First-principles data

ordered BeSn0.5Ge0.5P2(001) (I-4, tetragonal), terminated by half a layer of P, with BeSn beneath, from the bulk band edges by r2SCAN → surface electron affinity 3.46 eV
Ag2CuTaTe4(110) (P-42m, tetragonal), terminated by half a layer of Ag2Te2, with CuTaTe2 beneath, from the bulk band edges by r²SCAN+rVV10 → surface electron affinity 3.13 eV
Fr2TlRhF6(110) (Fm-3m, cubic), 13.1 Å film by r²SCAN+SOC → surface electron affinity 3.13 eV
CrPS3Te (C2/m, monoclinic), nanosheet, 2 layers by LDA → surface electron affinity 5.49 eV